DFT results

crystal, space group, case, method, result
Rb2TlSbF6, R3, -, r2SCAN, NN Sb–F separation 2.01 Å; NN Tl–F separation 2.55 Å; NN Rb–F separation 2.75 Å
Ba2SeTe, P4/mmm, "neutral V_Ba center (next to 4 Se and 2 Te), supercell of 32 atoms", r2SCAN, average outward displacement of the defect's nearest neighbors 0.142 Å; maximum host-atom displacement Δr_max 0.237 Å
Hf2Pd, I4/mmm, -, PBEsol with spin–orbit coupling, Eliashberg coupling constant λ 0.33; proportion of the total e-ph coupling strength λ carried by the three lowest-lying branches 54 %; superconducting critical temperature T_c 0.00 K; anisotropic superconducting transition temperature 0.00 K; phonon-enhanced Sommerfeld coefficient 5.3 mJ/(K² mol of formula units); total density of states at E_F (spin up + spin down) 0.56 per eV per atom
Zn3Ga, Pm-3m, -, r2SCAN, mean Zn Bader volume 14.6 Å3; mean Ga Bader volume 16.6 Å3
ThSe2, Pnma, holes, HSE06 with spin–orbit coupling, "S (900 K, doping 1e+18 cm⁻³) 631 μV K⁻¹; S (900 K, doping 1e+19 cm⁻³) 453 μV K⁻¹; S (900 K, doping 1e+20 cm⁻³) 268 μV K⁻¹; S (900 K, doping 1e+21 cm⁻³) 111 μV K⁻¹"
CrTiVSe4, Cm, -, r2SCAN, rms vibrational amplitude of chromium along a single axis at T = 0 K 0.043 Å; rms vibrational amplitude of titanium along a single axis at T = 0 K 0.046 Å; rms vibrational amplitude of vanadium along a single axis at T = 0 K 0.044 Å; rms vibrational amplitude of selenium along a single axis at T = 0 K 0.040 Å
Sr2Pd4SnAs3, P-4m2, -, r2SCAN, DOS(E_F) (with SOC) 0.56 per eV per atom
K2NiCl2F2, C2/m, -, r2SCAN+U, E_form -2.22 eV per atom